Simulation summary

La diffusion via vacancies in A-lanthana (ion charge: 3, path: the easiest) was studied in r²SCAN on a learned potential's paths, where its diffusion energy barrier equals 2.13 eV.

Srᵢ migration in rock-salt strontia (ion charge: 2, path: the easiest) was studied in r²SCAN on a learned potential's paths, where its diffusion energy barrier equals 0.47 eV.

Migration of the N_O–Vac_O pair in tetragonal stannous oxide (q = +1) was studied in RPA+ on HSE06's orbitals (remark: this method missed its lab check), where its migration barrier in the (0 0 1) plane equals 1.12 eV.

Within r²SCAN+rVV10 on a learned potential's paths, Inᵢ migration in indium(III) phosphide (ion charge: 3, path: the easiest) is found to have a diffusion energy barrier of 0.89 eV.

Caᵢ migration in gallium(III) arsenide (q = +2) was studied in HSE, where its ΔEm for 3D migration equals 1.52 eV.

Laᵢ migration in La₃YO₆ (Ia3̄, no. 206) (ion charge: 3, path: the easiest) was studied in r²SCAN on a learned potential's paths, where its diffusion energy barrier equals 1.06 eV.

La diffusion via vacancies in La₂Au₃GaGe₄ (P4̄m2, no. 115) (path: the easiest) was studied in r²SCAN on a learned potential's paths, where its diffusion energy barrier equals 2.91 eV.

Within RPA+ on HSE06's orbitals, Liᵢ migration in 3C-silicon carbide (q = +1) (remark: this method missed its lab check) is found to have a ΔEm for three-dimensional migration of 2.03 eV.

Within HSE, Auᵢ migration in wurtzite beryllia (q = +1) is found to have a migration barrier in the (0 0 1) plane of 1.08 eV.

Fᵢ migration in bixbyite yttria (q = -1) was studied in r²SCAN (remark: this method missed its lab check), where its ΔEm for three-dimensional migration equals 1.90 eV.

Within CCSD(T) embedded in RPA+, Tiᵢ migration in bulk 2H-tungsten disulphide (q = +1, unpaired electrons: 3) (remark: The program warned of gap_may_close; The region's orbitals weren't clearly set apart from the rest in both structures, so the two regions may not be alike; The program warned of embedding_open_shell_cut and gap_may_close; this method missed its lab check) is found to have a migration barrier in the (0 0 1) plane of 0.95 eV.

Within r²SCAN, Hᵢ migration in ordered zinc-blende SiGe (q = -1) is found to have a ΔEm for 3D migration of 0.88 eV.

Agᵢ migration in tetragonal STO (q = +1) was studied in RPA+ on r²SCAN's orbitals (remark: this method missed its lab check), where its ΔEm for three-dimensional migration equals 1.34 eV.